At the WC level, Fe6AlGaSi4 (space group I4/mmm) shows a N(E) within ~0.4 eV of E$_{F}$ of 0.634 states/eV per atom.
At the DFT (r2SCAN) level, WCo3 (space group Pm-3m) shows an elastic tensor component C$_{11}$ of 436 GPa, an elastic tensor component C$_{12}$ of 223 GPa and an elastic tensor component C$_{44}$ of 211 GPa.
At the r2SCAN+rVV10 level, C$_{24}$H$_{26}$Cl$_{2}$CoN$_{4}$O$_{16}$ (space group No. 2) shows a N 2p orbital occupancy per atom of 2.3, a band center ε_2p − E$_{VBM}$ of occupied N states of -7.75 eV, a H 1s orbital occupancy per atom of 0.6, a band center ε_1s − E$_{VBM}$ of occupied H states of -6.74 eV, a Co 3d orbital occupancy per atom of 7.2 and a band center ε_3d − E$_{VBM}$ of occupied Co states of -2.00 eV.
According to DFT (r2SCAN), a $\mathrm{V_{O}}$[0] center in double perovskite NbYSr$_{2}$O$_{6}$ (Wyckoff position 4e at (0.18, 0.02, 0.27), O-rich limit) has an energy of formation with atoms fixed at their unrelaxed positions of 6.96 eV and a change in net magnetic moment of 0.0 μB.
At the r2SCAN+U level, ZrMn$_{2}$O$_{6}$ (space group No. 12) shows an energy above hull (E$_{hull}$) of 76 meV per atom and a volumetric mass density of 5.04 g cm⁻³.
According to DFT (LDA), CuRuP (space group No. 216) has a N(E) within ~0.2 eV of E$_{F}$ of 0.475 states/eV per atom and an average Fermi velocity of 6.290 10⁵ m/s.
According to r2SCAN+U, MnTiS$_{3}$O$_{12}$ (space group No. 161) has a one-dimensional rms displacement of Mn atoms at 298 K of 0.096 Å, a one-dimensional rms displacement of Ti atoms at 298 K of 0.073 Å, a one-dimensional rms displacement of S atoms at 298 K of 0.084 Å and a one-dimensional rms displacement of O atoms at 298 K of 0.119 Å.
At the hybrid DFT (HSE06) level, Ca$_{2}$MgFeC$_{4}$O$_{12}$ (space group No. 2) shows a computed energy gap of 3.89 eV.
At the DFT (r2SCAN) level, PdIrSrGe$_{2}$ (space group No. 119) shows an absorption cross section per unit volume of a small sphere in water from 400 to 700 nm of 21 μm²/μm³ and an absorption cross section per unit volume of a small sphere in water from 700 to 1350 nm of 8.2 μm²/μm³.
According to DFT (r2SCAN), the MoB/SiGe(100) contact has an interface energy per unit area of 1.80 J/m2.
According to DFT (r2SCAN), a $\mathrm{Pd_{Au}}$ center in AuRh$_{2}$Y$_{5}$ (space group No. 69) (1 of 4 replaced) has a N(E) within ~0.4 eV of E$_{F}$ of 0.812 states/eV per atom.
At the r2SCAN+rVV10 level, Bi$_{2}$CaSr$_{2}$ (space group No. 164) (600 K) shows a lattice thermal conductivity of 0.70 W/(m·K), an isotopically pure κ$_{ph}$ of 0.70 W/(m·K), a lattice contribution to the thermal conductivity with 100 nm grains of 0.59 W/(m·K), a phononic thermal diffusivity of 0.65 mm²/s, a ρc_v of 1.08 MJ/(m³ K) and a C$_{v}$-weighted anharmonic phonon linewidth as % of frequency of 7.6.
According to DFT (r2SCAN), HfCrGe (space group I4/mmm) has a N_5d(E$_{F}$) of Hf in states/(eV·Hf atom) of 0.45, a N_3d(E$_{F}$) of Cr in states/(eV·Cr atom) of 0.46, a N_4s(E$_{F}$) of Ge in states/(eV·Ge atom) of 0.020 and a N_4p(E$_{F}$) of Ge in states/(eV·Ge atom) of 0.11.
At the hybrid DFT (HSE06) level, Zn$_{2}$CuCa$_{2}$Sb$_{3}$ (space group No. 194) shows a computed energy gap of 0.31 eV.
According to hybrid DFT (HSE06), Y3AmS6 (space group P21/m) has a computed E$_{g}$^dir of 1.23 eV.
According to r2SCAN shifted to the HSE06 gap, Cu$_{3}$Ba$_{2}$LiO$_{6}$ (space group No. 69) has a computed offset of the absorption onset above the band gap of 0.07 eV, an optical absorption edge at 10 μm⁻¹ (direct transitions only) of 2.29 eV, a linear absorption coefficient (direct transitions, 589 nm) of 0.95 per μm and a η$_{max}$ of an ideal 0.5 μm thick solar cell (direct transitions only) of 13.7 %.
At the r2SCAN+SOC level, the (100) Ga$_{2}$Ca$_{2}$Sr surface (space group No. 139) (7.3 Å thick layer) shows a N(E) within ~0.2 eV of E$_{F}$ of 0.775 states/eV per atom.
According to optPBE-vdW, 1T-PdSe2 (space group P-3m1) has a N(E) within ~0.2 eV of E$_{F}$ of 0.431 states/eV per atom and an average Fermi velocity of 5.080 10⁵ m/s.
At the r2SCAN+U level, TaRhNiO$_{6}$ (space group No. 102) (600 K) shows a lattice thermal conductivity of 3.1 W/(m·K), an isotopically pure κ$_{ph}$ of 3.1 W/(m·K), a lattice contribution to the thermal conductivity with 100 nm grains of 2.4 W/(m·K), a phononic thermal diffusivity of 0.87 mm²/s, a ρc_v of 3.54 MJ/(m³ K) and a C$_{v}$-weighted anharmonic phonon linewidth as % of frequency of 4.9.
According to r2SCAN+rVV10, orthorhombic Sr$_{2}$PdO$_{3}$(101) deposited on hexagonal MoSe$_{2}$(0001) has a work of interfacial separation of 0.523 J/m2, a shortest interatomic distance across the interface of 3.05 Å and an interfacial dipole of -1.96 eV.
At the DFT (r2SCAN) level, FeMoO4 (space group P-1) shows a ΔH$_{f}$ of -1.89 eV/atom. In the lab, FeMoO4 (phase not stated) shows a formation enthalpy of -1072 kJ/mol (298 K).
At the DFT (r2SCAN) level, Zn$_{2}$CuLa$_{2}$ (space group No. 12) shows an absorption cross section per unit volume of a small sphere in water from 400 to 700 nm of 21 μm²/μm³ and an absorption cross section per unit volume of a small sphere in water from 700 to 1350 nm of 4.4 μm²/μm³.
According to DFT (r2SCAN), skutterudite Os$_{4}$SrSb$_{12}$ has an imaginary dielectric function ε$_{2}$ (interband only) at 0.5 eV of 21, an imaginary dielectric function ε$_{2}$ (interband only) at 0.75 eV of 6.2, an imaginary dielectric function ε$_{2}$ (interband only) at 1 eV of 7.0, an imaginary dielectric function ε$_{2}$ (interband only) at 1.25 eV of 6.3, an imaginary dielectric function ε$_{2}$ (interband only) at 1.5 eV of 4.4 and an imaginary dielectric function ε$_{2}$ (interband only) at 2 eV of 11.
According to r2SCAN+rVV10, CaPu2Br6 (space group C2/m) has a magnitude of the Pu spin magnetic moment with spin-orbit coupling of 5.29 μB and a net spin moment μ$_{S}$ from a spin-orbit calculation of 11.74 μB per formula unit.
According to hybrid DFT (HSE06), AlScY$_{2}$S$_{6}$ (space group No. 146) has a computed energy gap of 2.87 eV.
At the r2SCAN+rVV10 level, Mo(110) on Y2Si2O7(110) (thortveitite structure) shows an equilibrium interface separation d$_{eq}$ of 1.99 Å.
According to DFT (r2SCAN), Au$_{3}$NiAs$_{8}$ (space group No. 148) has a density of electronic states at ε$_{F}$ of 0.42 per eV per atom.
According to optB88-vdW, C6H2B2Cl2S4 (space group P-1) (at 2 GPa) (remark: doubtful) has an electron band mass of 3.38 m0.
At the r2SCAN+rVV10 level, MgSiS$_{3}$ (space group No. 11) (600 K) shows a lattice thermal conductivity of 2.9 W/(m·K), an isotopically pure κ$_{ph}$ of 2.9 W/(m·K), a lattice contribution to the thermal conductivity with 100 nm grains of 2.4 W/(m·K), a phononic thermal diffusivity of 1.6 mm²/s, a ρc_v of 1.84 MJ/(m³ K) and a C$_{v}$-weighted anharmonic phonon linewidth as % of frequency of 5.1.
At the DFT (r2SCAN) level, Pd$_{4}$Rh$_{2}$W (space group No. 12) shows a N_5d(E$_{F}$) of W in states/(eV·W atom) of 0.74, a N_4d(E$_{F}$) of Rh in states/(eV·Rh atom) of 0.81 and a N_4d(E$_{F}$) of Pd in states/(eV·Pd atom) of 0.46.
At the DFT (r2SCAN) level, Pb$_{3}$Na$_{6}$P$_{4}$S$_{16}$ (space group No. 160) shows a m$_{e}$* (∥ ab) of 2.6 m0 and an electron effective mass along the c axis of 0.99 m0.
At the DFT (r2SCAN) level, Ti4GaSiN2 (space group P-6m2) (remark: metallic, and in good metals electrons carry most of the heat) shows an electronic thermal conductivity from the Wiedemann–Franz law at 300 K of 26 W/(m·K), a Pugh's ratio B/G of 1.53, a P-wave velocity V$_{P}$ of 8.05 km s⁻¹, a shear sound velocity of 4.76 km s⁻¹, a mean acoustic wave velocity of 5.27 km s⁻¹, a θ$_{D}$ of 675 K and a κ$_{L}$,min of 1.8 W/(m·K).